[r²SCAN] Sn5Ge2Si3 (Imm2): cell volume = 553.5 Å³, number of formula units Z = 2
[GGA-PBEsol] ordered In0.25Al0.25Ga0.5Sb (Pmm2): cell volume = 245.1 Å³, number of atoms in the cell = 8, volume per atom = 30.64 Å³
[r²SCAN] LiAlGe (F-43m): cell volume = 212.6 Å³, number of formula units Z = 4
[rev-vdW-DF2] 1T-ZrSe2 (P-3m1): cell volume = 75.42 Å³, number of formula units Z = 1, volume per atom = 25.14 Å³
[SevenNet-l3i5 (machine-learned potential)] HfTiNi2Si2 (Amm2) (remark: doubtful: it relaxed to a cell whose proportions differ from the given one's by over 8%): cell volume = 173.2 Å³, number of atoms in the cell = 12, volume per atom = 14.43 Å³
[GGA-PBEsol] BaPdZnAl (R3m): cell volume (hexagonal axes) = 288.1 Å³, number of formula units Z = 3, volume per atom = 24.01 Å³
[r²SCAN] L12 LaSn3: cell volume = 110.1 Å³, number of formula units Z = 1
[PET-OMAD-S (machine-learned potential)] NbRh2Zn (Fm-3m): cell volume (16 atoms) = 230.4 Å³
[r²SCAN] La4NiN2 (Cmcm): cell volume (Z = 4) = 626.1 Å³
[HSE] LiAlW2O8 (P-3m1): cell volume (12 atoms) = 155.8 Å³
[GGA-PBEsol] K2NaI3 (Immm): cell volume (12 atoms) = 474.7 Å³
[GGA-PBE] zinc blende SnC: cell volume = 133.9 Å³, number of atoms in the cell = 8
[r²SCAN+D4] (C4H8O2)(Br2)2 (C2/m): cell volume = 651.6 Å³, number of atoms in the cell = 36
[r²SCAN] Y3PAs2 (Immm): cell volume = 289.2 Å³, number of atoms in the cell = 12, volume per atom = 24.10 Å³
[LDA] A15 V3As (Pm-3n): cell volume = 99.46 Å³, number of atoms in the cell = 8, volume per atom = 12.43 Å³
[r²SCAN] ZrTi2Mo2N5 (C2/m): cell volume = 207.4 Å³, number of atoms in the cell = 20